First-principles data

crystal; method; remark; result
Ta(110)/Cu₃VSe₄(110) interface; r2SCAN+rVV10; this method failed a lab check: work of separation; work of separation 2.66 J m⁻²
HoTe(100)/Al(100) interface; r2SCAN+rVV10; -; "work of separation 1.17 J m⁻²; smallest cross-interface atomic separation 2.91 Å; work function difference (HoTe minus Al) -0.933 eV"
SrBiO₃(010)/AlAs(100) interface; r2SCAN+rVV10; -; "work of separation 2.01 J m⁻²; smallest cross-interface atomic separation 1.70 Å; dipole potential step across the interface -0.739 eV"
Li(110)/Cs₂ZrCl₆(110) interface; r2SCAN+rVV10; this method failed a lab check: work of separation; work of separation 0.34 J m⁻²
Fm-3m Ir(111) on P42/mnm RuO2(101); r2SCAN+rVV10; -; "work of separation 2.57 J m⁻²; smallest cross-interface atomic separation 1.98 Å; work function difference (Ir minus RuO₂) 0.29 eV"
TaSi₂(101̄0)/HgF₂(110) interface; r2SCAN+rVV10; this method failed a lab check: work of separation; work of separation 3.59 J m⁻²
Fe(110)/YVO₄(100) interface; r2SCAN+rVV10; this method failed a lab check: work of separation; work of separation 1.27 J m⁻²
AlB2-type YSi₂(101̄0)/RuS₂(100) interface; r2SCAN+rVV10; this method failed a lab check: work of separation; work of separation 2.34 J m⁻²
LiGa(100)/YPtSb(100) interface; r2SCAN+rVV10; this method failed a lab check: work of separation; work of separation 1.62 J m⁻²
TiN(100)/K₃Sb(101̄0) interface, coincidence cell 4; r2SCAN+rVV10; this method failed a lab check: work of separation; work of separation 0.273 J m⁻²
ThTe(100)/VN(100) interface; r2SCAN+rVV10; -; "work of separation 2.95 J m⁻²; smallest cross-interface atomic separation 2.30 Å; work function difference (ThTe minus VN) 0.20 eV"
Sn(100)/HfSi(110) interface, coincidence cell 3; r2SCAN+rVV10; -; "work of separation 1.72 J m⁻²; smallest cross-interface atomic separation 2.72 Å; work function difference (Sn minus HfSi) -0.0251 eV"
P21/c Co2Al9(101) on Pbcn W2C(101); r2SCAN+rVV10; -; "work of separation 4.24 J m⁻²; smallest cross-interface atomic separation 1.99 Å"
YB₁₂(111)/Cu₃Sn(100) interface; r2SCAN+rVV10; -; "work of separation 3.43 J m⁻²; smallest cross-interface atomic separation 2.12 Å; work function difference (YB₁₂ minus Cu₃Sn) 1.22 eV"
ZrN(100)/HfSiO₄(110) interface; r2SCAN+rVV10; this method failed a lab check: work of separation; work of separation 1.12 J m⁻²
LiF(100)/RbLaSe₂(101̄1) interface; r2SCAN+rVV10; -; "work of separation 0.207 J m⁻²; smallest cross-interface atomic separation 2.66 Å; dipole potential step across the interface 0.419 eV"
P-6m2 WC(10-10) on I-42m Cu2CdSiTe4(001); r2SCAN+rVV10; this method failed a lab check: work of separation; work of separation 0.978 J m⁻²
Pd(111)/PtCoO₂(0001) interface; r2SCAN+rVV10; -; "work of separation 5.12 J m⁻²; smallest cross-interface atomic separation 2.75 Å; work function difference (Pd minus PtCoO₂) -0.02 eV"
ZrH₂(101)/ZrSe₃(001) interface; r2SCAN+rVV10; this method failed a lab check: work of separation; work of separation 1.19 J m⁻²
P31c Ge3N4(10-10) on I-42d CdSnP2(110); r2SCAN+rVV10; -; "work of separation 2.08 J m⁻²; smallest cross-interface atomic separation 1.66 Å; dipole potential step across the interface -0.49 eV"
P-4m2 InGaP2(001) [zincblende (100)] on P4/nmm BiOF(001); r2SCAN+rVV10; -; "work of separation 0.461 J m⁻²; smallest cross-interface atomic separation 2.06 Å; dipole potential step across the interface 1.25 eV"
MgMoO₄(110)/Si₃Ge(210) [diamond structure (310)] interface; r2SCAN+rVV10; -; "work of separation 0.66 J m⁻²; smallest cross-interface atomic separation 1.74 Å; dipole potential step across the interface -0.92 eV"
InSb(111)A/BaAl₂O₄(0001) interface; r2SCAN+rVV10; -; "work of separation 0.87 J m⁻²; smallest cross-interface atomic separation 2.21 Å; dipole potential step across the interface 2.10 eV"
c-BN(100)/In₂Ge₂O₇(010) interface; r2SCAN+rVV10; -; "work of separation 2.38 J m⁻²; smallest cross-interface atomic separation 1.39 Å; dipole potential step across the interface 0.456 eV"